{"formula": "NaTi3Ru3AlTe", "sg": "I-4m2", "xc": "DFT (PBEsol)", "cell volume [Å³]": 625.0, "number of atoms in the cell": 36, "volume per atom [Å³]": 17.36}
{"formula": "TaPt2", "sg": "Pnma", "xc": "r²SCAN+D3(BJ)", "cell volume (12 atoms) [Å³]": 188.2}
{"formula": "Na3ZnF6", "sg": "C2/m", "xc": "hybrid DFT (HSE06)", "cell volume [Å³]": 258.5, "number of atoms in the cell": 20}
{"formula": "MgNiO3", "sg": "R-3", "xc": "r²SCAN+U+rVV10", "cell volume (hexagonal axes, 30 atoms) [Å³]": 276.6, "volume per atom [Å³]": 9.220}
{"formula": "Sr24AlSb8O3(BO3)7", "sg": "P-6m2", "xc": "r²SCANh", "cell volume [Å³]": 1366, "number of formula units Z": 1, "volume per atom [Å³]": 21.34}
{"formula": "A15 Mo3Ga", "sg": "Pm-3n", "xc": "DFT (PBEsol)", "cell volume (8 atoms) [Å³]": 118.5, "volume per atom [Å³]": 14.81}
{"formula": "AgNbOF4", "sg": "C2", "xc": "r²SCAN+rVV10", "cell volume (Z = 2) [Å³]": 194.9}
{"formula": "Cs2AuSF", "sg": "Cmcm", "xc": "hybrid DFT (HSE06)", "cell volume (Z = 4) [Å³]": 698.8}
{"formula": "LaCr3", "sg": "I4/mmm", "xc": "DFT (r2SCAN)", "cell volume [Å³]": 297.0, "number of formula units Z": 4}
{"formula": "Y2ZrN3", "sg": "I4/mmm", "xc": "DFT (r2SCAN)", "cell volume [Å³]": 163.8, "number of atoms in the cell": 12}
{"formula": "Ge5Se6", "sg": "R-3m", "xc": "vdW-DF2", "remark": "doubtful: it relaxed to a cell whose proportions differ from the given one's by over 8%", "cell volume (hexagonal axes, Z = 3) [Å³]": 918.1}
{"formula": "Ca3DyAlTi3O12", "sg": "Pc", "xc": "B3LYP", "cell volume [Å³]": 888.0, "number of atoms in the cell": 80, "volume per atom [Å³]": 11.10}